DFT results

Formula  Space group  Method  Result
MgCoZn₂  I4/mmm  r²SCAN  plasma frequency 4.92 eV; rms Fermi velocity 7.12 ×10⁵ m/s; resistivity times mean free path 19.2 ×10⁻¹⁶ Ω m²; lowest plasma frequency 3.74 eV; highest plasma frequency 5.41 eV; resistivity times mean free path along best axis 17.1 ×10⁻¹⁶ Ω m²
LaRhBr  R3̄m  r2SCAN+rVV10  plasma frequency 0.26 eV; rms Fermi velocity 1.70 ×10⁵ m/s; lowest plasma frequency 0.22 eV; highest plasma frequency 0.27 eV
La₅Mg₄Zn  P4/mmm  r²SCAN  plasma frequency 2.84 eV; rms Fermi velocity 3.39 ×10⁵ m/s; resistivity times mean free path 23.3 ×10⁻¹⁶ Ω m²; lowest plasma frequency 2.81 eV; highest plasma frequency 2.86 eV; resistivity times mean free path along best axis 22.6 ×10⁻¹⁶ Ω m²
Ba₈IrPdPt₂  Cmmm  r²SCAN  plasma frequency 1.91 eV; rms Fermi velocity 3.86 ×10⁵ m/s; resistivity times mean free path 54.5 ×10⁻¹⁶ Ω m²; lowest plasma frequency 1.90 eV; highest plasma frequency 1.92 eV; resistivity times mean free path along best axis 50.6 ×10⁻¹⁶ Ω m²